Calculated properties

CaAlSiN<sub>3</sub> [P2<sub>1</sub>, no. 4], T = 300 K by DFT-r2SCAN => lattice thermal conductivity (a) 20 W/(m K), lattice thermal conductivity (b) 24 W/(m K), lattice thermal conductivity (c) 21 W/(m K)
1L ZrSe<sub>2</sub>/CuZn (110) by r²SCAN+rVV10 with HSE06 band edges (remark: this method failed a lab check: a barrier's change between two contacts, against spectra) => electron barrier 0.248 eV, hole barrier 0.794 eV
KHgC<sub>2</sub>N<sub>2</sub>I [Cmcm, no. 63], point defect Al<sub>Hg</sub>, site fraction 1/6 by DFT-r2SCAN => lattice constant a 4.254 Å, lattice constant b 16.28 Å, lattice constant c 9.836 Å, mean distance from the doped site to its 2 nearest neighbours 1.974 Å, change in volume per atom -2.495 %
La<sub>3</sub>TaO<sub>7</sub> (110) deposited on Ge (111) by r²SCAN+rVV10 => work of separation 1.14 J/m², shortest distance across 1.81 Å, interface dipole -1.49 eV
(1 0 0) La<sub>5</sub>NiTe<sub>2</sub> surface [Pbam, no. 55], 4.0 Å thick film by DFT-r2SCAN => calculated band gap 0.0 eV
(2 0 1) ZrPd<sub>6</sub>Zn surface [P4/mmm, no. 123] by DFT-r2SCAN => surface energy 1.6 J/m2
Cs<sub>3</sub>GaTe<sub>3</sub> [C2/m, no. 12] by r²SCAN+rVV10 => hole mass (at 3° from [101]) 2.4 m_e, hole mass (along b) 2.5 m_e, hole mass (at 9° from [10−1]) 4.9 m_e
VNi<sub>5</sub>Al<sub>4</sub> [P4/mmm, no. 123] by DFT-r2SCAN => elastic constant (C11) 229 GPa, elastic constant (C12) 140 GPa, elastic constant (C13) 167 GPa, elastic constant (C33) 206 GPa, elastic constant (C44) 137 GPa, elastic constant (C66) 126 GPa
Nb<sub>3</sub>Ni<sub>2</sub>Si [Fd-3m, no. 227] by DFT-r2SCAN => shear modulus 64.1 GPa, Young's modulus 174 GPa, Poisson ratio 0.35, density 8.12 g/cm³, hydrostatic bulk modulus 199 GPa, universal anisotropy index 0.64
ZrPd<sub>9</sub>Te<sub>2</sub> [P4/mmm, no. 123] by DFT-r2SCAN => mean interband ε2 from 800 to 2500 nm 35
TaTiGe2 [P2/m] by PBEsol+DMFT => largest lasting moment of a d shell in the paramagnet 0.115 μB, largest instantaneous moment of a d shell 1.601 μB, mass enhancement of the quasiparticles 1.085
CS<sub>2</sub> [P4<sub>2</sub>/mnm, no. 136], under 3 GPa pressure by HSE06+D3 => volume 22 Å³/atom